Sn₂RuLa₅ (010) in Pbam (12.5 Å film) was studied in r2SCAN meta-GGA, where its mean distance to the nearest neighbour equals 2.977 Å, its distance between the film's outermost nuclei equals 11.02 Å and its shortest distance between two atoms equals 2.582 Å.
Within r2SCAN meta-GGA, PbBa₂S₃ in P-3m1 (on the lattice of Ba2CaS3) is found to have a mean distance to the nearest neighbour of 3.074 Å and a mean distance from the Pb site to its 6 nearest neighbours of 3.021 Å.
Within r2SCAN meta-GGA, the (110) surface of ZrAu2 in I4/mmm (7.5 Å film) is found to have a mean distance to the nearest neighbour of 2.897 Å, a distance between the film's outermost nuclei of 5.042 Å and a shortest distance between two atoms of 2.878 Å.
A (010)-oriented slab of GaCuAu₄ (about 11 Å thick ({001} on the underlying tetragonal axes), with Pd for the outermost Au) was studied in DFT (PBEsol), where its mean distance to the nearest neighbour equals 2.551 Å, its height between the outermost atoms equals 8.351 Å and its distance from a replaced site to the nearest atom of the rest of the film equals 2.476 Å.
MnCaF₆ (100) in C2/m (11.7 Å film) was studied in HSE06 hybrid DFT, where its mean distance to the nearest neighbour equals 1.849 Å, its distance between the film's outermost nuclei equals 11.49 Å and its shortest distance between two atoms equals 1.729 Å.
The (110) surface of Ba3ZnN2O in P4/mmm (11.5 Å film) was studied in HSE06 hybrid DFT, where its mean distance to the nearest neighbour equals 2.255 Å, its distance between the film's outermost nuclei equals 8.709 Å and its shortest distance between two atoms equals 1.829 Å.
AlInAsSb in Pmm2 (-3.6% biaxial strain in the (100) plane, other dimensions held) was studied in r2SCAN meta-GGA, where its mean distance to the nearest neighbour equals 2.528 Å, its shortest distance from As to its first shell of neighbours equals 2.468 Å and its longest distance from As to its first shell of neighbours equals 2.593 Å.
PdKCsSi₂ in P3m1 (on the lattice of CsRbPdSi2) was studied in DFT (PBEsol), where its mean distance to the nearest neighbour equals 2.718 Å and its mean distance from the K site to its 6 nearest neighbours equals 3.619 Å.